- InBN2 [P-4m2]: PW91 hole effective mass (harmonic mean over directions) 0.318 m_0
- In₂ScGaAl₂N₆ [Cm, #8]: PBEsol hole effective mass (harmonic mean over directions) 0.650 m_0, E_mix (ref. InGaAlN₃ and InScAlN₃, both Cm) 6.900 meV atom⁻¹
- zinc blende indium(III) phosphide: PBEsol hole effective mass (harmonic mean over directions) 0.111 m_0, Hill-averaged shear modulus GH 32.29 GPa, isotropic Young's modulus in the Voigt–Reuss–Hill (VRH) scheme 83.47 GPa, C11 94.86 GPa, C12 53.16 GPa [experiment: hole mass = 0.4 m_e (averaged), shear modulus = 36.5 GPa (zincblende, isotropic polycrystal average), Young's modulus = 95 GPa (polycrystal), C11 = 102.2 GPa (single crystal, 298 K), C12 = 57.6 GPa (cubic ZnS structure)]
- ordered Rb₀.₇₅K₀.₂₅I [Pm3̄m, #221]: PBE hole effective mass (harmonic mean over directions) 1.201 m_0, Hill-averaged shear modulus GH 5.01 GPa, isotropic Young's modulus in the Voigt–Reuss–Hill (VRH) scheme 12.80 GPa, highest zone-center phonon frequency of the computed cell 76.79 cm-1, E_mix (ref. KI and RbI, both Fm3̄m) 4.617 meV atom⁻¹, VRH Poisson's ratio 0.276
- Mg3Zn2S5 [I4/mmm], at 20 GPa: PBE hole effective mass (harmonic mean over directions) 0.442 m_0
- NaSbF6 [Fm-3m], +3% uniaxial strain along [111]: LDA (remark: doubtful) hole effective mass (harmonic mean over directions) 4.228 m_0
- rhombohedral germanium monotelluride, biaxially strained by -1% in the (0001) plane: PBEsol (remark: doubtful: the gap is so narrow that the bands may be inverted) hole effective mass (harmonic mean over directions) 0.120 m_0 [experiment: GeTe (R3m): hole mass = 0.3 m_e (2e+20 carriers per cm³, density-of-states)]
- B2NP [P-4m2], -1.5% biaxial strain in the (001) plane: LDA hole effective mass (harmonic mean over directions) 0.298 m_0
- Cd7S3Se2Te2 [Imm2], +1% biaxial strain in the (010) plane, other dimensions held: PBE hole effective mass (harmonic mean over directions) 0.149 m_0, energy difference ΔE with respect to the unstrained lattice 1.357 meV atom⁻¹, average in-plane stress (tensile positive) 0.965 GPa
- BeZnS₂ [P3m1, #156], +2% axial strain along [0001] at fixed cross-section: PBEsol hole effective mass (harmonic mean over directions) 0.534 m_0, energy difference ΔE with respect to the unstrained lattice 3.546 meV atom⁻¹, uniaxial stress σ (positive in tension) 3.694 GPa
- ordered ZnS₀.₅Se₀.₅ [P3m1, #156], biaxially strained by +1% in the (0001) plane: LDA (VWN) hole effective mass (harmonic mean over directions) 0.277 m_0
- rock-salt SrS [Fm-3m]: rev-vdW-DF2 hole effective mass (harmonic mean over directions) 0.518 m_0
- 3C-SiC [F-43m], +2.4% uniaxial strain along [110], other dimensions held: MS2 hole effective mass (harmonic mean over directions) 0.497 m_0, energy difference ΔE with respect to the unstrained lattice 9.281 meV atom⁻¹, uniaxial stress σ (positive in tension) 11.92 GPa [experiment: unstrained SiC (3C, F-43m): hole mass = 0.45 m_e]
- zinc blende ZnSe, under 2 GPa pressure: mBJ hole effective mass (harmonic mean over directions) 0.396 m_0 [experiment: ZnSe (F-43m) at ambient pressure: hole mass = 0.6 m_e (density-of-states)]
- antifluorite lithium telluride, ε_[111] = +1.2%, uniaxial: PBEsol hole effective mass (harmonic mean over directions) 0.452 m_0, energy difference ΔE with respect to the unstrained lattice 0.512 meV atom⁻¹, uniaxial stress σ (positive in tension) 0.611 GPa
- β-sodium hydrogen sulfate, +2.4% shear, axes [100] and [010]: PBE (remark: doubtful) hole effective mass (harmonic mean over directions) 8.311 m_0
- cubic caesium cadmium chloride: mBJ (remark: doubtful) hole effective mass (harmonic mean over directions) 0.784 m_0